| compound | symmetry | functional | remark | result |
|---|---|---|---|---|
| TiZrHfGeO8 | No. 82 | PBE | - | unit cell volume 259.5 Å³; number of atoms in the cell 24; volume per atom 10.81 Å³ |
| Zr6ZnBi2 | P-62m | r2SCAN+SOC | - | conventional cell volume 204.3 Å³; number of formula units Z 1 |
| InAgTe2 | No. 115 | HSE06 | - | unit cell volume (Z = 1) 136.5 Å³ |
| Ba3SrFe2Se9 | P3m1 | HSE12s | not the ground state | cell volume V (15 atoms) 445.7 Å³ |
| SnHgCu2Te2Se2 | No. 5 | r2SCAN+rVV10 | - | conventional cell volume (16 atoms) 430.7 Å³ |
| USrON2 | No. 74 | r2SCAN | - | conventional cell volume 303.4 Å³; number of formula units Z 4 |
| AlSc3 | No. 221 | PET-OMat-S (machine-learned potential) | - | cell volume V (4 atoms) 87.02 Å³ |
| Co3RuGeSi3 | No. 146 | MACE-MPA-0 (machine-learned potential) | - | unit-cell volume (hexagonal axes, Z = 3) 283.0 Å³ |
| MoScBiO6 | No. 163 | r2SCAN | - | unit cell volume (18 atoms) 237.4 Å³; volume per atom 13.19 Å³ |
| Mg7Sc3 | No. 12 | r2SCAN | - | unit cell volume (Z = 2) 457.0 Å³ |
| Rb2ReBr6 | Fm-3m | r2SCAN+rVV10 | - | conventional cell volume (36 atoms) 1132 Å³ |
| GaPd2Mg6 | No. 164 | PET-MAD-S 1.6 (machine-learned potential) | - | unit-cell volume (Z = 1) 161.7 Å³; volume per atom 17.97 Å³ |
| WOSe | No. 61 | r2SCAN+rVV10 | - | volume of the conventional unit cell (Z = 8) 384.5 Å³; volume per atom 16.02 Å³ |
| HfZrGe2 | No. 71 | PBE | - | conventional cell volume 153.4 Å³; number of formula units Z 2; volume per atom 19.18 Å³ |
| BaTaO3 | Pm-3m | r2SCAN | - | conventional cell volume 68.50 Å³; number of atoms in the cell 5 |
| Cs3Rb5S4 | Pm | PET-OMAD-S (machine-learned potential) | - | conventional cell volume 432.9 Å³; number of atoms in the cell 12 |
| Zn5CdTe6 | No. 115 | Stillinger-Weber (force field) | - | unit-cell volume 351.2 Å³; number of atoms in the cell 12 |
| K6Rb6Cs2Si4Te3F24 | No. 166 | r2SCAN | - | unit cell volume (hexagonal axes) 3116 Å³; number of atoms in the cell 135 |
| Sc2Zn2Ga | C2/m | r2SCAN | - | cell volume (20 atoms) 366.0 Å³ |
| CeNaS2 | No. 166 | HSE03 | - | conventional cell volume (hexagonal axes) 300.4 Å³; number of formula units Z 3 |
| Cr3V | No. 225 | LDA | - | unit cell volume 179.0 Å³; number of atoms in the cell 16; volume per atom 11.19 Å³ |
| Ba2CrRuO6 | R-3m | r2SCAN | - | cell volume (hexagonal axes) 1215 Å³; number of atoms in the cell 90 |
| GaFeInF6 | No. 5 | r2SCAN | - | unit-cell volume (Z = 2) 292.1 Å³ |
| anatase (TiO2) | - | HSEsol | - | volume of the unit cell 132.8 Å³; number of formula units Z 4; volume per atom 11.07 Å³ |
| SnAlSr | No. 194 | r2SCAN | - | unit cell volume (12 atoms) 345.8 Å³ |
| CuAgBa2S4 | No. 123 | PET-OMAD-S (machine-learned potential) | - | unit cell volume (8 atoms) 193.9 Å³ |
| SrTe | No. 194 | HSE06 | - | volume of the conventional unit cell (4 atoms) 152.0 Å³ |
| BaAg2GeSeS3 | P1 | r2SCAN+rVV10 | - | volume of the unit cell (Z = 1) 192.5 Å³ |
| Cu4Ca2SeS3 | No. 8 | HISS | - | unit cell volume 361.2 Å³; number of atoms in the cell 20 |
| InAgS2 | No. 31 | PBEsol | - | conventional cell volume (Z = 2) 192.9 Å³ |
| AlNi2PtSc4 | No. 166 | HSE12s | - | unit cell volume (hexagonal axes) 416.5 Å³; number of formula units Z 3 |
| W2VTiC4 | No. 166 | r2SCAN | - | conventional cell volume (hexagonal axes) 241.0 Å³; number of atoms in the cell 24 |